Fe2CoAu (Pmmm) was studied in EAM (force field) (remark: doubtful: it relaxed to a cell whose proportions differ from the given one's by over 8%), where its unit cell volume (4 atoms) equals 51.21 Å³.
Within DFT-PBE, Li₂ErIn (Fm3̄m, cubic) is found to have a unit cell volume (Z = 4) of 338.4 Å³.
Within r2SCAN+SOC, In3Ga3PAs5 (Pmm2) is found to have a unit cell volume of 300.7 Å³ and a number of atoms in the cell of 12.
LaGaTeSe (Pm, monoclinic) was studied in DFT-r2SCAN, where its unit cell volume equals 220.1 Å³ and its number of atoms in the cell equals 8.
Within PET-OMAD-S (machine-learned potential), TiNbZn₂ (P4/mmm, tetragonal) is found to have a unit cell volume (Z = 1) of 60.45 Å³.
K₂NaN₉ (C2/m, monoclinic) was studied in AM05, where its unit cell volume (24 atoms) equals 457.8 Å³.
Within MACE-MPA-0 (machine-learned potential), Rb₅LiO₆ (Imm2, orthorhombic) is found to have a unit cell volume of 520.1 Å³ and a number of formula units Z of 2.
CdPb₅Se₃Te₃ (P3m1, trigonal) was studied in DFT-PBEsol, where its unit cell volume (12 atoms) equals 438.9 Å³ and its volume per atom equals 36.57 Å³.
Cd₆S₄SeTe (P3m1, trigonal) was studied in PET-OMat-S (machine-learned potential), where its unit cell volume (12 atoms) equals 339.8 Å³ and its volume per atom equals 28.31 Å³.
La₂NClI₂ (P4̄m2, tetragonal) was studied in SevenNet-l3i5 (machine-learned potential), where its unit cell volume (6 atoms) equals 175.0 Å³.
NaInGeO₄ (I4̄, tetragonal) was studied in DFT-PBEsol, where its unit cell volume equals 226.4 Å³ and its number of formula units Z equals 2.
Within DFT-r2SCAN, Mg₁₄AgIn (P4/mmm, tetragonal) is found to have a unit cell volume (16 atoms) of 350.1 Å³ and a volume per atom of 21.88 Å³.
Within HSE06+D3, cubic Laves phase YFe₂ is found to have a unit cell volume (Z = 8) of 405.8 Å³.
PbCdSn₂S₄ (Imma, orthorhombic) was studied in DFT-r2SCAN, where its unit cell volume equals 769.8 Å³ and its number of atoms in the cell equals 32.
AuCa (Cmcm, orthorhombic) was studied in PET-OMAD-S (machine-learned potential), where its unit cell volume (Z = 4) equals 217.8 Å³.
CuIrO2 (P63/mmc) was studied in r2SCAN+U, where its unit cell volume (Z = 2) equals 98.16 Å³ and its volume per atom equals 12.27 Å³.